Simulation summary

At the PBEsol+DMFT level, CaFeSb2 (P4/nmm) (at 1 GPa) shows a linear specific heat coefficient γ of 11.792 mJ/(mol K²).

At the PBEsol+DMFT level, ScV2N (Cmmm) shows a linear specific heat coefficient γ of 10.436 mJ/(mol K²).

At the PBEsol+DMFT level, BaCo2H6 (P6/mmm) shows a linear specific heat coefficient γ of 50.049 mJ/(mol K²).

At the PBEsol+DMFT level, AlCo2 intermetallic (Fd-3m) shows a linear specific heat coefficient γ of 10.308 mJ/(mol K²).